First-principles data

* Au3RbSi in R3m: PET-OMat-S (machine-learned potential) formation energy from the elements -0.27 eV atom⁻¹
* Co4NiRhRu2 in P4/mmm: rVV10 (remark: doubtful) formation energy from the elements 0.14 eV atom⁻¹
* KLiTe in P4/nmm: MACE-MPA-0 (machine-learned potential) formation energy from the elements -1.10 eV atom⁻¹
* CCdN2 in R-3m: r2SCAN formation energy from the elements -0.02 eV atom⁻¹
* AuLaSn in F-43m: r2SCAN formation energy from the elements -0.95 eV atom⁻¹
* ZrTaV2Ge2 in P4mm: LAK (remark: doubtful: it includes the strain energy of another functional's geometry) formation energy from the elements -0.54 eV atom⁻¹
* AgFrPaSe3 in Cmcm: r²SCAN+rVV10 formation energy from the elements -1.34 eV atom⁻¹
* NZnZr2 in Cmcm: PET-OMat-S (machine-learned potential) formation energy from the elements -1.10 eV atom⁻¹
* AuS3SnY in Pnma: r2SCAN formation energy from the elements -1.18 eV atom⁻¹
* O7Si2VZr in C2: r²SCAN+U formation energy from the elements -3.12 eV atom⁻¹
* Co3Pt2 in Fdd2: r2SCAN formation energy from the elements -0.03 eV atom⁻¹
* BaPd3O4 in Pm-3n: r2SCAN formation energy from the elements -1.16 eV atom⁻¹